crystal & space group & method & result \\
\hline
monoclinic ZnSe & Cm, no. 8 & r2SCAN+D3(BJ) & unit cell volume 268.5 Å³; number of atoms in the cell 12 \\
Mo4Sn3PbO16 & R3 & HSE06 & unit cell volume (hexagonal axes) 1291 Å³; number of atoms in the cell 72 \\
monoclinic K$_2$SnBi & P2$_1$/m, no. 11 & r2SCAN & unit cell volume 604.2 Å³; number of formula units Z 4 \\
cubic Hf$_6$Ni$_7$Be$_{16}$ & Fm$\bar{3}$m, no. 225 & r2SCAN & unit cell volume (116 atoms) 1297 Å³ \\
orthorhombic SrIr$_2$B$_2$ & Fddd, no. 70 & r2SCAN & unit cell volume 615.0 Å³; number of atoms in the cell 40 \\
monoclinic CuAlGaS$_3$Br & Cm, no. 8 & PBEsol & unit cell volume (Z = 2) 294.7 Å³ \\
cubic Na$_3$SbSe$_3$ & P2$_1$3, no. 198 & r2SCAN+rVV10 & unit cell volume 710.6 Å³; number of atoms in the cell 28 \\
triclinic C$_4$H$_8$Br$_2$CdO$_4$Pb$_2$ & P$\bar{1}$, no. 2 & r2SCAN+rVV10 & unit cell volume (Z = 2) 574.1 Å³; volume per atom 13.67 Å³ \\
hexagonal Zr$_3$C$_2$S & P6$_3$/mmc, no. 194 & r2SCAN & unit cell volume 176.9 Å³; number of atoms in the cell 12; volume per atom 14.74 Å³ \\
Cu2Pd3O8 & Cmmm & r2SCAN+U & unit cell volume (78 atoms) 848.6 Å³ \\
trigonal Cs$_3$Cl$_2$Br & P$\bar{3}$m1, no. 164 & SevenNet-0+D3(BJ) (machine-learned potential) & unit cell volume (6 atoms) 261.1 Å³; volume per atom 43.51 Å³ \\
C15 CaPd2 & Fd-3m & vdW-DF-C09 & unit cell volume 437.1 Å³; number of formula units Z 8 \\